Computed values

crystal; space group; case; method; remark; result
NiAs-type NiBi; -; -; r2SCAN; metallic, and in good metals electrons carry most of the heat; "electronic thermal conductivity by Wiedemann Franz at 300 K 72 W/(m K); bulk over shear modulus 2.46; longitudinal sound speed 3.69 km/s; transverse sound speed 1.90 km/s; mean sound speed 2.12 km/s; Debye temperature 236 K; minimum lattice thermal conductivity 0.58 W/(m K)"
NbRu2Pt; P4/mmm; -; r2SCAN; metallic, and in good metals electrons carry most of the heat; "electronic thermal conductivity by Wiedemann Franz at 300 K 63 W/(m K); bulk over shear modulus 1.71; longitudinal sound speed 6.14 km/s; transverse sound speed 3.52 km/s; mean sound speed 3.91 km/s; Debye temperature 474 K; minimum lattice thermal conductivity 1.2 W/(m K)"
CaPdAlSi2; I-4m2; -; r2SCAN; metallic, and in good metals electrons carry most of the heat; "electronic thermal conductivity by Wiedemann Franz at 300 K 51 W/(m K); bulk over shear modulus 1.80; longitudinal sound speed 6.38 km/s; transverse sound speed 3.60 km/s; mean sound speed 4.01 km/s; Debye temperature 459 K; minimum lattice thermal conductivity 1.1 W/(m K)"
delafossite CoPdO2; R-3m; calculated at 300 K; r2SCAN+U; "metallic, and in good metals electrons carry most of the heat; the lattice part leaves out scattering by electrons, so may be too high"; "electronic thermal conductivity by Wiedemann Franz at 300 K (r2SCAN) 140 W/(m K); lattice thermal conductivity 120 W/(m K); isotopically pure lattice thermal conductivity 130 W/(m K); lattice thermal conductivity in 100 nm grains 46 W/(m K); lattice thermal diffusivity 42 mm²/s; isochoric heat capacity 2.82 MJ/(m³ K); heat capacity weighted anharmonic linewidth percent of frequency 0.22"
SrRh2As2; I4/mmm; -; r2SCAN; metallic, and in good metals electrons carry most of the heat; "electronic thermal conductivity by Wiedemann Franz at 300 K 14 W/(m K); bulk over shear modulus 2.68; longitudinal sound speed 4.14 km/s; transverse sound speed 2.07 km/s; mean sound speed 2.32 km/s; Debye temperature 255 K; minimum lattice thermal conductivity 0.63 W/(m K)"
L12 Fe3Ga; -; -; r2SCAN; metallic, and in good metals electrons carry most of the heat; "electronic thermal conductivity by Wiedemann Franz at 300 K (PBEsol) 33 W/(m K); bulk over shear modulus 2.82; longitudinal sound speed 5.61 km/s; transverse sound speed 2.76 km/s; mean sound speed 3.09 km/s; Debye temperature 402 K; minimum lattice thermal conductivity 1.2 W/(m K)"
SrMgAl2Ge2; P-3m1; -; r2SCAN; metallic, and in good metals electrons carry most of the heat; "electronic thermal conductivity by Wiedemann Franz at 300 K 37 W/(m K); bulk over shear modulus 2.32; longitudinal sound speed 4.45 km/s; transverse sound speed 2.33 km/s; mean sound speed 2.61 km/s; Debye temperature 279 K; minimum lattice thermal conductivity 0.65 W/(m K)"
HoPtIn; P-62m; -; r2SCAN; metallic, and in good metals electrons carry most of the heat; "electronic thermal conductivity by Wiedemann Franz at 300 K 17 W/(m K); bulk over shear modulus 3.20; longitudinal sound speed 3.60 km/s; transverse sound speed 1.69 km/s; mean sound speed 1.90 km/s; Debye temperature 204 K; minimum lattice thermal conductivity 0.51 W/(m K)"
Pd3AuZn4; P4/mmm; -; r2SCAN; metallic, and in good metals electrons carry most of the heat; "electronic thermal conductivity by Wiedemann Franz at 300 K 88 W/(m K); bulk over shear modulus 3.76; longitudinal sound speed 4.29 km/s; transverse sound speed 1.90 km/s; mean sound speed 2.15 km/s; Debye temperature 263 K; minimum lattice thermal conductivity 0.76 W/(m K)"
YTa2Ge2; I4/mmm; -; r2SCAN; metallic, and in good metals electrons carry most of the heat; "electronic thermal conductivity by Wiedemann Franz at 300 K 57 W/(m K); bulk over shear modulus 2.57; longitudinal sound speed 4.56 km/s; transverse sound speed 2.31 km/s; mean sound speed 2.59 km/s; Debye temperature 287 K; minimum lattice thermal conductivity 0.71 W/(m K)"
TiTaCu; P4/nmm; -; r2SCAN; metallic, and in good metals electrons carry most of the heat; "electronic thermal conductivity by Wiedemann Franz at 300 K 27 W/(m K); bulk over shear modulus 2.62; longitudinal sound speed 4.78 km/s; transverse sound speed 2.40 km/s; mean sound speed 2.69 km/s; Debye temperature 322 K; minimum lattice thermal conductivity 0.86 W/(m K)"
MgPd2In; Fm-3m; -; r2SCAN; metallic, and in good metals electrons carry most of the heat; "electronic thermal conductivity by Wiedemann Franz at 300 K 120 W/(m K); bulk over shear modulus 3.41; longitudinal sound speed 4.41 km/s; transverse sound speed 2.02 km/s; mean sound speed 2.28 km/s; Debye temperature 266 K; minimum lattice thermal conductivity 0.72 W/(m K)"